First-principles data

## VWTiC (P6_3mc, No. 186)
PET-OMat-S (machine-learned potential) results
mean atomic volume: 13.3 Å³ per atom

## ZnAu2Sc (Fm-3m, No. 225)
r²SCAN results
volumetric mass density: 12.05 g cm⁻³
decomposition energy (negative if stable): 30 meV per atom
cohesive energy (E_coh): 3.73 eV per atom
density of states at the Fermi energy: 0.45 per eV per atom

## Fe2CuLiTe4 (I-42m, No. 121)
HSE06 results
calculated smallest direct gap: 1.27 eV

## MnBa3O4 (P2_1, No. 4)
r2SCAN+rVV10 results
elastic shear modulus: 20 GPa
elastic modulus: 53 GPa

## K2SiP2 (Ibam)
r²SCAN results
volumetric mass density: 2.06 g cm⁻³
cohesive energy (E_coh): 3.24 eV per atom

## CrMnTe2 (P-3m1, No. 164)
r²SCAN results
remark: the magnetic order is undecided
maximum magnetic moment on an individual atom: 4.42 μ_B
saturation magnetization: 0.48 T
unsigned degree of spin polarisation at EF: 100 %
energy gain of the FM state over the most stable alternative spin configuration: -26 meV per magnetic atom

## Sb4S3SeTe2 (Pm), sheet, 2 layers
PET-OMat-S+D3(BJ) (machine-learned potential) results
cleavage energy: 0.35 J m⁻²

## spinel FeMn2O4 (I4_1/amd, No. 141)
r2SCAN+U results
formation energy from the elements: -1.90 eV per atom